{"formula": "ErCoSi", "sg": "P4/nmm", "xc": "SevenNet-0 (machine-learned potential)", "lowest zone-centre optic mode frequency (negative when imaginary) [cm-1]": 77.27}
{"formula": "TaAu3Al2", "sg": "P4/mmm", "xc": "optPBE-vdW", "lowest zone-centre optic mode frequency (negative when imaginary) [cm-1]": 23.71}
{"formula": "GaAl2B2As5", "sg": "R3m", "xc": "PBEsol", "lowest zone-centre optic mode frequency (negative when imaginary) [cm-1]": 49.79}
{"formula": "Zr4ZnInN2", "sg": "P-6m2", "xc": "PBEsol", "lowest zone-centre optic mode frequency (negative when imaginary) [cm-1]": 65.14, "e-ph resistivity at 300 K (I ∥ ab) [uOhm cm]": 53.88, "c-axis electron-phonon resistivity at 300 K [uOhm cm]": 110.8, "dimensionless electron–phonon coupling λ_el-ph": 0.546, "electron mean free path (EMFP) at 300 K [nm]": 4.758}
{"formula": "ordered LiTlS0.5Te1.5", "sg": "C2", "xc": "r2SCAN", "lowest zone-centre optic mode frequency (negative when imaginary) [cm-1]": 39.46}
{"formula": "L12 MnNi3", "sg": "Pm-3m", "case": "+2% uniaxial strain along [001], other dimensions held", "xc": "HSE06", "lowest zone-centre optic mode frequency (negative when imaginary) [cm-1]": 196.4}
{"formula": "V6Mo", "sg": "R-3", "case": "(0001) biaxial strain, ε = +3%", "xc": "PBEsol", "lowest zone-centre optic mode frequency (negative when imaginary) [cm-1]": 157.2}
{"formula": "LiZrPtIn", "sg": "F-43m", "xc": "AM05", "lowest zone-centre optic mode frequency (negative when imaginary) [cm-1]": 152.5}